First-principles data

[r2SCAN, against HSE06's band edges] thortveitite-type In2Si2O7, point defect Na(i): defect's donor level, below the conduction-band bottom = 0.40 eV, defect's deepest level, from the nearer band edge = 0.40 eV
[r2SCAN, against HSE06's band edges] BaZn2O3 (space group Immm), interstitial Mn: defect's donor level, below the conduction-band bottom = 0.20 eV, defect's deepest level, from the nearer band edge = 1.50 eV
[r2SCAN+rVV10, against HSE06's band edges] Si4TeBr6 (space group I-4), interstitial H: defect's donor level, below the conduction-band bottom = 1.54 eV, defect's acceptor level, above the valence-band top = 1.31 eV, defect's deepest level, from the nearer band edge = 1.31 eV, formation energy of interstitial H⁺ at the valence-band top = 0.63 eV
[r2SCAN, against HSE06's band edges] Li2TaNbO6 (lithium tantalum niobium oxide) (space group R3, No. 146), point defect Sn(Ta): defect's donor level, below the conduction-band bottom = 4.20 eV, defect's acceptor level, above the valence-band top = 1.17 eV, defect's deepest level, from the nearer band edge = 1.17 eV, peak of the defect's emission = 2.61 eV, defect's classical barrier to capture = 1.29 eV
[r2SCAN, against HSE06's band edges] AlZnPS (space group R3m, No. 160), point defect Ge(S): defect's donor level, below the conduction-band bottom = 2.18 eV
[r2SCAN, against HSE06's band edges] pyrochlore Sc2Si2O7 (space group Fd-3m, No. 227), point defect N(O): defect's donor level, below the conduction-band bottom = 4.26 eV, defect's acceptor level, above the valence-band top = 2.09 eV, defect's deepest level, from the nearer band edge = 2.09 eV, peak of the defect's emission = 2.16 eV, defect's classical barrier to capture = 0.82 eV
[a hydrogen-like model (on r2SCAN+rVV10's band mass)] GaGe2Sb (space group I-42d, No. 122), point defect Ga(i) (remark: a hydrogen-like estimate): defect's donor level, below the conduction-band bottom = 0.00 eV, defect's deepest level, from the nearer band edge = 0.00 eV
[r2SCAN, against HSE06's band edges] γ-Ca2GeO4, point defect P(i): defect's donor level, below the conduction-band bottom = 2.36 eV, defect's acceptor level, above the valence-band top = 3.87 eV, defect's deepest level, from the nearer band edge = 2.63 eV
[a hydrogen-like model (on r2SCAN's band mass)] Zn2VN3 (zinc vanadium nitride) (space group Cmc21, No. 36), point defect Ga(Zn) (remark: a hydrogen-like estimate): defect's donor level, below the conduction-band bottom = 0.04 eV, defect's deepest level, from the nearer band edge = 0.04 eV
[r2SCAN, against HSE06's band edges] zircon-type ScPO4 (space group I41/amd), interstitial H: defect's donor level, below the conduction-band bottom = 1.89 eV, defect's deepest level, from the nearer band edge = 1.89 eV, defect's acceptor level, above the valence-band top = 4.81 eV, formation energy of interstitial H⁺ at the valence-band top, from H2 gas = -1.70 eV
[r2SCAN, against HSE06's band edges] Si2ON2 (space group Cmc21, No. 36), point defect P(Si): defect's donor level, below the conduction-band bottom = 1.91 eV, defect's acceptor level, above the valence-band top = 4.70 eV, defect's deepest level, from the nearer band edge = 1.91 eV
[r2SCAN, against HSE06's band edges] chalcopyrite CuBS2, point defect Ni(Cu): defect's donor level, below the conduction-band bottom = 2.23 eV, defect's acceptor level, above the valence-band top = 1.96 eV, defect's deepest level, from the nearer band edge = 0.80 eV, peak energy of the acceptor's emission = 1.82 eV, defect's classical barrier to capture = 5.63 eV